## orthorhombic Rb₂Cu₂SSe (Amm2)
DFT (r2SCAN) results
unit-cell volume (12 atoms): 378.1 Å³
volume per atom: 31.50 Å³

## monoclinic MoReS₄ (Pm)
r2SCAN+D3(BJ)-ATM results
unit-cell volume (Z = 1): 107.8 Å³

## monoclinic In₄AlGa₃S₃Se₅ (Pm)
PBE+D3(BJ) results
unit-cell volume: 413.4 Å³
number of formula units Z: 1
volume per atom: 25.84 Å³

## SrAuO2 (P4/mmm)
LDA+U results
unit-cell volume (Z = 1): 57.86 Å³

## tetragonal Sr₂ZrTiO₆ (I4/m)
rigid-ion Morse (force field) results
unit-cell volume (20 atoms): 261.9 Å³
volume per atom: 13.10 Å³

## monoclinic In₄AlAs₂NSb₂ (Cm)
PET-OMat-S (machine-learned potential) results
unit-cell volume (20 atoms): 535.6 Å³

## ThOsCl (P-3m1)
r2SCAN+rVV10 results
unit-cell volume: 157.7 Å³
number of formula units Z: 2

## tetragonal BaCaSb (P4/nmm)
HSE12s results
unit-cell volume: 225.0 Å³
number of formula units Z: 2

## tetragonal Cu₃BS₄ (I4̄2m)
DFT (PBEsol) results
unit-cell volume (16 atoms): 244.8 Å³
volume per atom: 15.30 Å³

## Rh8Ir (I4/mmm)
DFT (r2SCAN) results
unit-cell volume: 247.9 Å³
number of atoms in the cell: 18

## rhombohedral Fe₃Ni₂ (R3̄m)
EAM (force field) results
unit-cell volume (hexagonal axes, 15 atoms): 171.0 Å³

## Sc3C2 (P-3m1)
r2SCAN+SOC results
unit-cell volume: 83.31 Å³
number of formula units Z: 1
volume per atom: 16.66 Å³